First-principles data

Within r2SCAN+rVV10, CsRb2InP2 (Ibam) is found to have a number of electrons in occupied 5p states per In atom of 1.8, a number of electrons in occupied 3p states per P atom of 4.4 and a centre of gravity of the occupied P 3p states with respect to the top of the valence band of -1.09 eV.

Within r²SCAN, Hf5NiSn3 (P63/mcm) is found to have a number of electrons in occupied 5p states per Sn atom of 3.0 and an occupied Sn 5p band center relative to the Fermi level of -2.99 eV.

Within r²SCAN, Ba3Zn2NpO9 (P-3m1) is found to have a number of electrons in occupied 5f states per Np atom of 3.5, an occupied Np 5f band center relative to the Fermi level of -3.04 eV, a number of electrons in occupied 2p states per O atom of 5.0 and an occupied O 2p band center relative to the Fermi level of -2.62 eV.

Within r2SCAN+rVV10, C26H38Cl2N2O4Ru2 (P-1) is found to have a number of electrons in occupied 2p states per C atom of 2.7, a centre of gravity of the occupied C 2p states with respect to the top of the valence band of -5.93 eV, a number of electrons in occupied 2p states per O atom of 4.3, a centre of gravity of the occupied O 2p states with respect to the top of the valence band of -5.36 eV, a number of electrons in occupied 3p states per Cl atom of 5.6 and a centre of gravity of the occupied Cl 3p states with respect to the top of the valence band of -2.38 eV.

C3H11IN2 (P2_1/c) was studied in r2SCAN+rVV10, where its number of electrons in occupied 2p states per C atom equals 3.0, its centre of gravity of the occupied C 2p states with respect to the top of the valence band equals -5.27 eV, its number of electrons in occupied 1s states per H atom equals 0.6, its centre of gravity of the occupied H 1s states with respect to the top of the valence band equals -6.11 eV, its number of electrons in occupied 2p states per N atom equals 4.1 and its centre of gravity of the occupied N 2p states with respect to the top of the valence band equals -6.25 eV.

Within r²SCAN, C14 Laves phase HoTc2 is found to have a number of electrons in occupied 5d states per Ho atom of 2.2, an occupied Ho 5d band center relative to the Fermi level of -2.12 eV, a number of electrons in occupied 4d states per Tc atom of 6.1 and an occupied Tc 4d band center relative to the Fermi level of -2.42 eV.

Within r²SCAN, Au6InGe2 (C2/m) is found to have a number of electrons in occupied 5d states per Au atom of 9.6, an occupied Au 5d band center relative to the Fermi level of -4.72 eV, a number of electrons in occupied 5s states per In atom of 1.4, an occupied In 5s band center relative to the Fermi level of -5.59 eV, a number of electrons in occupied 5p states per In atom of 2.2 and an occupied In 5p band center relative to the Fermi level of -3.60 eV.

Within r2SCAN+rVV10, Sr2Bi4Sb (Fmmm) is found to have a number of electrons in occupied 6s states per Bi atom of 1.9, an occupied Bi 6s band center relative to the Fermi level of -10.75 eV, a number of electrons in occupied 6p states per Bi atom of 3.6, an occupied Bi 6p band center relative to the Fermi level of -2.33 eV, a number of electrons in occupied 5s states per Sb atom of 1.9 and an occupied Sb 5s band center relative to the Fermi level of -9.04 eV.

Within r2SCAN+rVV10, C5H3BrO2 (Pna2_1) is found to have a number of electrons in occupied 2p states per C atom of 2.6, a centre of gravity of the occupied C 2p states with respect to the top of the valence band of -5.51 eV, a number of electrons in occupied 1s states per H atom of 0.7, a centre of gravity of the occupied H 1s states with respect to the top of the valence band of -6.28 eV, a number of electrons in occupied 2p states per O atom of 4.4 and a centre of gravity of the occupied O 2p states with respect to the top of the valence band of -4.33 eV.

Zr2InN (Cmcm) was studied in r²SCAN, where its number of electrons in occupied 2p states per N atom equals 4.0 and its occupied N 2p band center relative to the Fermi level equals -5.26 eV.

Fe4ZnGa11 (P2/m) was studied in r²SCAN, where its number of electrons in occupied 3d states per Fe atom equals 7.0, its centre of gravity of the occupied Fe 3d states with respect to the top of the valence band equals -1.92 eV, its number of electrons in occupied 3d states per Zn atom equals 9.9, its centre of gravity of the occupied Zn 3d states with respect to the top of the valence band equals -7.47 eV, its number of electrons in occupied 4s states per Ga atom equals 1.2 and its centre of gravity of the occupied Ga 4s states with respect to the top of the valence band equals -6.28 eV.

Rb3SnBr6 (R-3) was studied in r2SCAN+rVV10, where its number of electrons in occupied 4p states per Rb atom equals 6.0, its centre of gravity of the occupied Rb 4p states with respect to the top of the valence band equals -10.42 eV, its number of electrons in occupied 5s states per Sn atom equals 1.6, its centre of gravity of the occupied Sn 5s states with respect to the top of the valence band equals -6.30 eV, its number of electrons in occupied 5p states per Sn atom equals 1.7 and its number of electrons in occupied 4p states per Br atom equals 5.5.

C15H13ClN2O2S (P-1) was studied in r2SCAN+rVV10, where its number of electrons in occupied 2p states per C atom equals 2.6, its centre of gravity of the occupied C 2p states with respect to the top of the valence band equals -5.25 eV, its number of electrons in occupied 1s states per H atom equals 0.6, its centre of gravity of the occupied H 1s states with respect to the top of the valence band equals -6.17 eV, its number of electrons in occupied 2p states per O atom equals 4.4 and its centre of gravity of the occupied O 2p states with respect to the top of the valence band equals -4.36 eV.

La7Ru2Ge2 (Imm2) was studied in r²SCAN, where its number of electrons in occupied 5d states per La atom equals 2.1, its occupied La 5d band center relative to the Fermi level equals -1.82 eV, its number of electrons in occupied 4f states per La atom equals 0.2, its occupied La 4f band center relative to the Fermi level equals -1.53 eV, its number of electrons in occupied 4d states per Ru atom equals 7.4 and its occupied Ru 4d band center relative to the Fermi level equals -2.04 eV.

Within r2SCAN+rVV10, Pa2Se5 (C2/c) is found to have a number of electrons in occupied 6d states per Pa atom of 2.8, a number of electrons in occupied 5f states per Pa atom of 1.7, a centre of gravity of the occupied Pa 5f states with respect to the top of the valence band of -2.15 eV, a number of electrons in occupied 4p states per Se atom of 4.2 and a centre of gravity of the occupied Se 4p states with respect to the top of the valence band of -3.12 eV.

NiPd3Se8 (C2/m) was studied in r2SCAN+rVV10, where its number of electrons in occupied 3d states per Ni atom equals 8.6, its occupied Ni 3d band center relative to the Fermi level equals -2.76 eV, its number of electrons in occupied 4d states per Pd atom equals 8.7, its occupied Pd 4d band center relative to the Fermi level equals -4.03 eV, its number of electrons in occupied 4p states per Se atom equals 4.3 and its occupied Se 4p band center relative to the Fermi level equals -3.65 eV.

EuYGe2O7 (C2) was studied in r²SCAN, where its number of electrons in occupied 4s states per Ge atom equals 0.5, its centre of gravity of the occupied Ge 4s states with respect to the top of the valence band equals -6.98 eV, its number of electrons in occupied 4p states per Ge atom equals 1.0, its centre of gravity of the occupied Ge 4p states with respect to the top of the valence band equals -3.91 eV, its number of electrons in occupied 2p states per O atom equals 5.0 and its centre of gravity of the occupied O 2p states with respect to the top of the valence band equals -2.15 eV.

Within r²SCAN, Ca4NiZn (C2/c) is found to have a number of electrons in occupied 3d states per Ni atom of 9.2, an occupied Ni 3d band center relative to the Fermi level of -1.54 eV, a number of electrons in occupied 3d states per Zn atom of 10 and an occupied Zn 3d band center relative to the Fermi level of -7.25 eV.

La3IrPt (C2/m) was studied in r²SCAN, where its number of electrons in occupied 5d states per Pt atom equals 8.9 and its occupied Pt 5d band center relative to the Fermi level equals -3.73 eV.

Sc2Ge2O7 (Fd-3m) was studied in r²SCAN, where its number of electrons in occupied 2p states per O atom equals 5.0 and its centre of gravity of the occupied O 2p states with respect to the top of the valence band equals -2.59 eV.

Zr5MnZn4 (P4/mmm) was studied in r²SCAN, where its number of electrons in occupied 4d states per Zr atom equals 3.4, its occupied Zr 4d band center relative to the Fermi level equals -1.84 eV, its number of electrons in occupied 3d states per Mn atom equals 5.7, its occupied Mn 3d band center relative to the Fermi level equals -2.59 eV, its number of electrons in occupied 3d states per Zn atom equals 9.9 and its occupied Zn 3d band center relative to the Fermi level equals -7.36 eV.

PtBi4 (I4_1/a) was studied in r2SCAN+rVV10, where its number of electrons in occupied 5d states per Pt atom equals 9.0, its occupied Pt 5d band center relative to the Fermi level equals -3.62 eV, its number of electrons in occupied 6s states per Bi atom equals 1.9, its occupied Bi 6s band center relative to the Fermi level equals -10.94 eV, its number of electrons in occupied 6p states per Bi atom equals 3.0 and its occupied Bi 6p band center relative to the Fermi level equals -3.13 eV.

La4YAs5 (I4/m) was studied in r2SCAN+rVV10, where its number of electrons in occupied 4p states per As atom equals 4.0 and its occupied As 4p band center relative to the Fermi level equals -1.70 eV.

NiPt6Sn (P4/mmm) was studied in r²SCAN, where its number of electrons in occupied 3d states per Ni atom equals 8.5, its occupied Ni 3d band center relative to the Fermi level equals -2.66 eV, its number of electrons in occupied 5d states per Pt atom equals 9.0, its occupied Pt 5d band center relative to the Fermi level equals -3.43 eV, its number of electrons in occupied 5s states per Sn atom equals 1.4 and its occupied Sn 5s band center relative to the Fermi level equals -8.21 eV.

Within r2SCAN+rVV10, Sb2I2F11 (C2) is found to have a number of electrons in occupied 2p states per F atom of 5.6 and an occupied F 2p band center relative to the Fermi level of -4.09 eV.

Rb4K2BiAs (P-6m2) was studied in r2SCAN+rVV10, where its number of electrons in occupied 6p states per Bi atom equals 4.7, its centre of gravity of the occupied Bi 6p states with respect to the top of the valence band equals -0.41 eV, its number of electrons in occupied 4s states per As atom equals 1.8, its centre of gravity of the occupied As 4s states with respect to the top of the valence band equals -8.45 eV, its number of electrons in occupied 4p states per As atom equals 4.7 and its centre of gravity of the occupied As 4p states with respect to the top of the valence band equals -0.33 eV.

Within r²SCAN, Ti3V (Cmcm) is found to have a number of electrons in occupied 3d states per Ti atom of 3.0, an occupied Ti 3d band center relative to the Fermi level of -1.08 eV, a number of electrons in occupied 3d states per V atom of 3.9 and an occupied V 3d band center relative to the Fermi level of -1.34 eV.

Cu7Ag (Fmmm) was studied in r²SCAN, where its number of electrons in occupied 3d states per Cu atom equals 9.8, its occupied Cu 3d band center relative to the Fermi level equals -2.90 eV, its number of electrons in occupied 4d states per Ag atom equals 9.8 and its occupied Ag 4d band center relative to the Fermi level equals -5.52 eV.

KZnB3O6 (P-1) was studied in r²SCAN, where its number of electrons in occupied 3p states per K atom equals 6.0, its centre of gravity of the occupied K 3p states with respect to the top of the valence band equals -11.05 eV, its number of electrons in occupied 3d states per Zn atom equals 9.9, its centre of gravity of the occupied Zn 3d states with respect to the top of the valence band equals -3.74 eV, its number of electrons in occupied 2p states per B atom equals 1.1 and its centre of gravity of the occupied B 2p states with respect to the top of the valence band equals -4.88 eV.

ScZr2AlC (P4/mmm) was studied in r²SCAN, where its number of electrons in occupied 2p states per C atom equals 3.4 and its occupied C 2p band center relative to the Fermi level equals -3.25 eV.

Within r2SCAN+rVV10, C2H4NaO6P (P2/c) is found to have a number of electrons in occupied 1s states per H atom of 0.5, a centre of gravity of the occupied H 1s states with respect to the top of the valence band of -5.45 eV, a number of electrons in occupied 2p states per C atom of 2.2, a centre of gravity of the occupied C 2p states with respect to the top of the valence band of -5.10 eV, a number of electrons in occupied 3p states per P atom of 1.1 and a centre of gravity of the occupied P 3p states with respect to the top of the valence band of -4.83 eV.

RbLa2C6O6N6Cl (P63/m) was studied in r²SCAN, where its number of electrons in occupied 2p states per C atom equals 1.7, its centre of gravity of the occupied C 2p states with respect to the top of the valence band equals -5.97 eV, its number of electrons in occupied 2p states per O atom equals 4.7, its centre of gravity of the occupied O 2p states with respect to the top of the valence band equals -2.79 eV, its number of electrons in occupied 2p states per N atom equals 3.8 and its centre of gravity of the occupied N 2p states with respect to the top of the valence band equals -3.15 eV.